With r2SCAN with HSE06 band edges, we obtain for an arsenic monovacancy in Ga4AsP3 (P-43m, cubic) (remark: further charges may be stable) a photoluminescence linewidth at 300 K for recombination of a valence-band hole with the defect in charge state 0 of 0.39 eV.

Calculations on melt-quenched amorphous Se-Ge-As (32 at.% Ge and 29 at.% As, balance Se) with r2SCAN+rVV10 (remark: a learned potential made the glass; this method failed its lab check; its conductivities tend to be low) yield an AF thermal conductivity at 300 K of 0.186 W/m·K and a thermal diffusivity α at 300 K of 0.128 mm²/s.